Task: estimate the HSE06 result for Li on Zn's site in stannite Cu2ZnGeSe4 in I-42m.
Answer: acceptor ionization energy (0/-1) 0.04 eV and (0/-1) level's depth below the conduction band minimum 0.88 eV